With PET-OMat-S (machine-learned potential), we obtain for trigonal Hg₂MgSeTe₂ (P3m1, #156) a unit-cell volume of 204.3 Å³, a number of atoms in the cell of 6 and a volume per atom of 34.05 Å³.